First-principles data

Boltzmann equation in r²SCAN, with Ti's mass set to 92.9 gives LiNbO3-type MgTiO3 (R3c) (temperature: 300, mass of: Ti, mass: 92.9) a share of the lattice thermal conductivity that is tunnelling between modes at 300 K by the Boltzmann equation in r2SCAN, with one element's mass changed of 3.00 %, a share of the heat-carrying phonons' scattering that is by four-phonon collisions at 300 K by the Boltzmann equation in r2SCAN, with one element's mass changed of 4.0 %, a free path beyond which half of the heat is carried at 300 K by the Boltzmann equation in r2SCAN, with one element's mass changed of 54.9 nm, a lattice thermal conductivity along a at 300 K by the Boltzmann equation in r2SCAN, with one element's mass changed of 11.15 W/(m K), a lattice thermal conductivity along b at 300 K by the Boltzmann equation in r2SCAN, with one element's mass changed of 11.15 W/(m K) and a lattice thermal conductivity along c at 300 K by the Boltzmann equation in r2SCAN, with one element's mass changed of 11.58 W/(m K).